Within r2SCAN+rVV10, cesium lanthanum actinium sulfide (Cs₃LaAc₂S₆) in C2/m is found to have a formation energy of -2.2 eV/atom.

CaB₂S₄ in Pbcn was studied in DFT-r2SCAN, where its hole effective mass along [010] equals 0.62 m_0, its m*_h,a equals 0.80 m_0 and its hole effective mass along the c axis equals 9.9 m_0.

Ca(111) deposited on O-ended PdCoO₂(0001) was studied in r2SCAN+rVV10, where its interface distance d_int equals 1.49 Å.

rubidium neptunium chloride (RbNpCl₄) in C2/c was studied in r2SCAN+rVV10, where its effective density of states for holes at T = 300 K equals 2e+20 per cm³, its energy offset ΔE to the next same-spin valence band equals 0.14 eV and its depth of the opposite-spin valence-band top below the VBM equals 2.06 eV.

the Sr-Ni-Pt-Ga compound SrNiPt₂Ga₄ in R-3m was studied in DFT-r2SCAN, where its color coordinate L* equals 78, its a* (CIELAB colour) equals 2, its color parameter b* equals 8 and its metric chroma C*_ab equals 8.

Ag vacancy in Ag2HgGeTe2S2 in C2 (in the growth that favours it most) was studied in r2SCAN+rVV10 with HSE06 band edges, where its E_form (E_F at midgap) equals 0.28 eV.

Within DFT-PBEsol, KScIn₂I₅Cl in P1 is found to have a lowest zone-center optical phonon frequency (negative if imaginary) of 31.18 cm⁻¹, a mean electronic dielectric constant ε_∞ of 4.987 and a mean long-wavelength refractive index of 2.233.

When BAs (F-43m) is measured, the zone-centre TO phonon is 695 cm⁻¹ (zinc blende, Raman scattering). cubic BAs in F-43m was studied in HSE06+D3, where its TO phonon frequency at Γ equals 739 cm⁻¹.